Simulation summary

Ba2InSn3 in Fmmm; r2SCAN; average Ba Bader charge 1.25 e; average In Bader charge -0.36 e; average Sn Bader charge -0.71 e
Pd5Au4In in P4/mmm; r2SCAN; average Pd Bader charge -0.04 e; average Au Bader charge -0.15 e; average In Bader charge 0.81 e
C4H6F4Li2N2O11S4 in P-1; r2SCAN+rVV10; average F Bader charge -0.72 e
C17H23NO4 in P1; r2SCAN+rVV10; average C Bader charge 0.17 e; average H Bader charge 0.09 e; average O Bader charge -1.07 e; average N Bader charge -0.57 e
Sb2AsS4Cl in C2/m; r2SCAN+rVV10; average Sb Bader charge 1.29 e; average As Bader charge 1.02 e; average S Bader charge -0.75 e; average Cl Bader charge -0.59 e
Sc4PdPt2Zn in R-3m; r2SCAN; average Sc Bader charge 1.62 e; average Pd Bader charge -1.34 e; average Pt Bader charge -2.18 e; average Zn Bader charge -0.79 e
Yb2O2(CO3) in Cmcm; r2SCAN; average Yb Bader charge 2.18 e; average C Bader charge 2.38 e; average O Bader charge -1.35 e
Ca3Au4Ge4 in Immm; r2SCAN; average Ca Bader charge 1.46 e; average Au Bader charge -0.89 e; average Ge Bader charge -0.20 e
Ba2ThUS6 in P21/c; r2SCAN+rVV10; average Ba Bader charge 1.53 e; average Th Bader charge 2.36 e; average U Bader charge 2.14 e; average S Bader charge -1.26 e
Ca3USc2P6 in C2/m; r2SCAN; average Ca Bader charge 1.44 e; average U Bader charge 1.82 e; average Sc Bader charge 1.74 e; average P Bader charge -1.60 e
Sr2PdPt4Ge3 in P-4m2; r2SCAN; average Sr Bader charge 1.44 e; average Pd Bader charge -0.24 e; average Pt Bader charge -0.92 e; average Ge Bader charge 0.35 e
Cs4RbCd3F12 in Im-3m; r2SCAN; average Cs Bader charge 0.92 e; average Rb Bader charge 0.90 e; average Cd Bader charge 1.54 e; average F Bader charge -0.77 e